DFT-HSE06 run on MnTiF8 [No. 12] finished: theoretical min. direct gap = 3.76 eV
r2SCAN+rVV10 run on Rb2NaAlAs2 [Ibam] finished: theoretical min. direct gap = 1.80 eV
DFT-HSE06 run on Ba2ZrSe4 [No. 11] finished: theoretical min. direct gap = 2.76 eV, theoretical band-gap energy (incl. SOC) = 2.74 eV
r2SCANh run on LiGaS2 [Pca21] finished: theoretical min. direct gap = 4.35 eV, theoretical band-gap energy (incl. SOC) = 4.33 eV, D_calc = 2.93 g/cm3, formation energy ΔEcp relative to the most competing phases = -105 meV atom⁻¹; vs measured: LiGaS2 (Pna21): band gap 4.15 eV, density 2.94 g/cm³ (calculated X-ray density)